{"compound": "monoclinic Sc2InN3", "space_group": "P2/m, monoclinic", "method": "PET-OMAD-S (machine-learned potential)", "cell volume [Å³]": 139.5, "number of formula units Z": 2}